Computed values

DFT (LDA) run on K2BrI (P4/mmm) finished: unit cell volume (4 atoms) = 124.9 Å³, volume per atom = 31.22 Å³
hybrid DFT (HSE06) run on Mo5Ta2 (I4/mmm) finished: cell volume V = 224.6 Å³, number of atoms in the cell = 14
PET-MAD-S 1.6 (machine-learned potential) run on Ge8Si3Sn (P3m1) finished: cell volume (12 atoms) = 277.8 Å³
PET-OMAD-S (machine-learned potential) run on Ta3WC4 (C2/m) finished: unit cell volume (Z = 2) = 172.3 Å³